Calculated properties

When orthorhombic Sr2MgBiSb in Cmc2_1 is calculated with r2SCAN+rVV10, the cell volume is 692.8 Å³ and the number of atoms in the cell is 20.
When tetragonal MgSn7O8 in I4mm is calculated with MACE-MPA-0+D3(BJ) (machine-learned potential), the unit cell volume is 573.2 Å³ and the number of atoms in the cell is 32.
We ran r2SCAN on tetragonal HfV3Pt4 in I4mm and found that its volume of the unit cell (Z = 2) is 247.0 Å³ and its volume per atom is 15.44 Å³.
When hexagonal YZrCu2Ge2 in P-6m2 is calculated with r2SCAN+SOC, the volume of the unit cell is 106.9 Å³, the number of formula units Z is 1 and the volume per atom is 17.81 Å³.
We ran r2SCAN on Ca3Ag3SiP2 in P-62m and found that its conventional cell volume is 180.2 Å³ and its number of formula units Z is 1.
When monoclinic Cd2Nb2O7 in C2/m is calculated with PBEsol, the unit-cell volume (22 atoms) is 337.6 Å³.
We ran LDA on Mg2TiSn3O10 in Cm and found that its unit-cell volume is 394.5 Å³, its number of formula units Z is 2 and its volume per atom is 12.33 Å³.
When tetragonal Nb4Pt5 in I4/mmm is calculated with PET-OMat-S (machine-learned potential), the unit cell volume (18 atoms) is 299.6 Å³.